Simulation summary

Formula  Space group  System  Theory  Remark  Result
baddeleyite (ZrO2)  -  Sc atom occupying a Zr lattice site  r2SCAN with HSE06 band edges  -  E_ZPL (electron capture, initial charge 0) 4.44 eV; Franck-Condon shift dFC for capture of an electron by a center of charge 0 1.03 eV; average phonon energy ⟨ħω⟩ for electron trapping at a defect of charge 0 53 meV; lower bound on the electron–phonon coupling strength (Huang–Rhys S) for electron capture at defect charge 0 19.3; classical ΔEb for nonradiative electron capture at charge 0 2.82 eV; PL peak position for radiative electron capture by the 0 charge state 3.41 eV
39.2B2O3·27.5Al2O3·33.3SiO2 glass  -  -  r2SCAN+rVV10  a learned potential made the glass; this method failed its lab check; its conductivities tend to be low  κAF at 600 K 0.947 W m⁻¹ K⁻¹
ScZr2Mn  I4/mmm  -  r2SCAN meta-GGA  -  total magnetic moment per atom 0.0 μB/atom
Sr2Pt2Ga3Sn  #8  -  r2SCAN meta-GGA  -  worst-axis ρ0λ 23.7 ×10⁻¹⁶ Ω m²
BeAlAsTe  #31  -  r2SCAN meta-GGA  -  ΔHf -0.5 eV atom⁻¹
TbNi2Ge2  I4/mmm  -  r2SCAN meta-GGA  -  percent expansion of the a axis for 1% volume expansion 0.34; Δc/c (%) per 1% ΔV/V 0.32
zinc-blende AlAs  #216  complex of an O atom occupying an As lattice site and a Si atom occupying an Al lattice site  HSE06 hybrid DFT  -  E_bind (positive = bound) for O_As (q = +1) + Si_Al (q = +1) ⇌ (O_As-Si_Al) (q = +2) -0.73 eV; E_bind (positive = bound) for O_As (q = 0) + Si_Al (q = +1) ⇌ (O_As-Si_Al) (q = +1) 0.39 eV; E_bind (positive = bound) for O_As (q = -1) + Si_Al (q = +1) ⇌ (O_As-Si_Al) (q = 0) 1.14 eV
27.1Al2O3·23.3Na2O·25.6SiO2·24.1ZrO2 glass  -  -  r2SCAN+rVV10  a learned potential made the glass  mass per unit volume 3.088 g/cm³; tensile modulus 80.757 GPa; average cation coordination number 4.805; bond length (mean) 2.052 Å; E_form -3.030 eV atom⁻¹